Simulation summary

compound; symmetry; case; method; remark; result
Rb2CdGeTe4; I-42m; -; r2SCAN+rVV10; -; enthalpy of formation -0.73 eV/atom
Mg3CaH4As4; P2, #3; -; MACE-MPA-0 (machine-learned potential); -; "Voigt–Reuss–Hill shear modulus 15.37 GPa; VRH-averaged elastic modulus E 39.67 GPa; νH 0.290; longitudinal acoustic velocity (polycrystalline average) 4.136 km s⁻¹; aggregate shear-wave velocity VS 2.247 km s⁻¹; ΘD (elastic) 280.0 K"
Hg3Cs2Br8; C2/m, #12; -; r2SCAN+rVV10; -; average volume per atom 38.9 A^3/atom
AlCo2Si2; P-3m1, #164; substitutional Tl impurity at the Al site (Tl_Al), 1/6 substitution; LDA; doubtful: it includes the strain energy of another functional's geometry; substitutional energy 3.62 eV
RuScFeO5; P2_1/c, #14; -; r2SCAN+U; -; average volume per atom 11.1 A^3/atom
Sn3Ga2; R-3c, #167; -; r²SCAN; -; "mean net atomic charge of Ga from Bader analysis -0.11 e; mean net atomic charge of Sn from Bader analysis 0.07 e"
Al7Co2Cu2; C2/m, #12; -; MS-PBEl; doubtful: it includes the strain energy of another functional's geometry; enthalpy of formation -0.29 eV/atom
MnCsPO3F3; C222_1, #20; -; r2SCAN+U; -; "energy above the convex hull 7 meV per atom; mass density 3.77 g/cm3"
MgTi2Se4; C2/m; -; r²SCAN; -; "magnetization 0.16 T; P(EF) 100 %"
In2Ag2SeS3; C2, #5; valence-band holes; HSE06 with spin–orbit coupling; -; "peak thermoelectric power factor per relaxation time at room temperature 10 ×10¹⁰ W/(m K² s); peak thermoelectric power factor per relaxation time at 600 K 32 ×10¹⁰ W/(m K² s); peak thermoelectric power factor per relaxation time at 900 K 50 ×10¹⁰ W/(m K² s)"
C11H12FIN4O3; P1, #1; -; r2SCAN+rVV10; -; "energy above the convex hull 299 meV per atom; cohesive energy (E_coh) 4.73 eV/atom; mass density 2.10 g/cm3; ΔEf with SOC -0.259 eV/atom"
Np2TlRb3S6; C2/m, #12; -; r2SCAN+rVV10; -; "distance between the nearest neptunium and sulfur atoms 2.54 Å; distance between the nearest thallium and sulfur atoms 3.10 Å; distance between the nearest rubidium and sulfur atoms 3.17 Å"
LaNi2RuGa4; R-3m; -; r²SCAN; -; "EFG tensor eigenvalue Vzz for La 4.69 ×10²¹ V/m²; asymmetry parameter η of the La EFG tensor 0.00; La quadrupolar coupling magnitude 23.4 MHz; highest ν_NQR(La) 5.01 MHz; EFG tensor eigenvalue Vzz for Ni -0.95 ×10²¹ V/m²; asymmetry parameter η of the Ni EFG tensor 0.00"
GaAl2Zn3Au3Ti3; P-1, #2; P-1 configuration, 56% heteroatomic pairs; PET-OMAD-S (machine-learned potential); -; average volume per atom 15.3 A^3/atom
AlK2H5; P4/mmm, #123; substitutional Sn impurity at the Al site (Sn_Al), 1/4 substitution; LDA; doubtful; "M_tot per cell 0.000 Bohr magnetons; largest atomic spin magnetic moment 0.000 Bohr magnetons"
InBi3S6; R3m, #160; -; r2SCAN with spin–orbit coupling; The undoped crystal's own electrons and holes change the coefficient by 10 μV/K or more up to 10¹⁸ per cm³ at 600 K and up to 10¹⁹ at 900 K, and the second set's often at heavier doping and lower temperature too. Those values, of which some even have their sign reversed, hang on the gap, and on giving electrons and holes the same relaxation time. r2SCAN usually makes a gap too narrow. HSE06 gives these bands a gap of 0.81 eV; "300 K conductivity-to-relaxation-time ratio (undoped) 1.5e-05 ×10¹⁸ per Ω m s; 600 K conductivity-to-relaxation-time ratio (undoped) 0.012 ×10¹⁸ per Ω m s; 900 K conductivity-to-relaxation-time ratio (undoped) 0.15 ×10¹⁸ per Ω m s"